- NaTl-type LiCd (Fd-3m): PET-OMat-S (machine-learned potential) unit cell volume (Z = 8) 307.5 Å³
- tetragonal HfTiCu$_{4}$In$_{2}$ (#123): OFR2 cell volume V 121.8 Å³, number of formula units Z 1
- tetragonal TiNb$_{2}$Al (#131): MACE-MPA-0 (machine-learned potential) unit-cell volume 139.1 Å³, number of formula units Z 2
- orthorhombic NiV$_{2}$O$_{4}$ (#74): r²SCAN+U unit cell volume (Z = 4) 295.7 Å³
- orthorhombic SnBi$_{3}$ (#25): GGA-PBEsol cell volume (Z = 1) 126.9 Å³
- hcp Re: WC unit cell volume (2 atoms) 29.29 Å³, volume per atom 14.64 Å³
- cubic MgLaAgIn (#216): WC volume of the unit cell 387.1 Å³, number of atoms in the cell 16
- Nb$_{2}$AlC MAX phase (#194): r²SCANh volume of the unit cell 115.8 Å³, number of atoms in the cell 8
- monoclinic Ca$_{3}$InSn$_{3}$ (#12): r²SCAN unit-cell volume 822.9 Å³, number of formula units Z 4
- tetragonal HfRh$_{2}$Cu (#123): DFT-LDA volume of the conventional unit cell (Z = 1) 55.89 Å³
- orthorhombic K$_{4}$CuO$_{2}$Br$_{2}$ (#72): r²SCAN volume of the conventional unit cell (36 atoms) 966.6 Å³
- triclinic BiNi$_{2}$AlO$_{6}$ (#2): r²SCAN+U+rVV10 conventional cell volume 440.8 Å³, number of atoms in the cell 40, volume per atom 11.02 Å³
- monoclinic In$_{3}$P$_{2}$As (#8): GGA-PBEsol cell volume V (24 atoms) 630.9 Å³
- trigonal HfSi$_{3}$C$_{4}$ (#156): GGA-PBEsol volume of the conventional unit cell 93.10 Å³, number of formula units Z 1
- VMoN2 (P4/mmm): GGA-PBEsol unit-cell volume (4 atoms) 37.02 Å³
- MgZnO2 (Pm): rigid-ion Morse (force field) unit-cell volume 111.4 Å³, number of formula units Z 3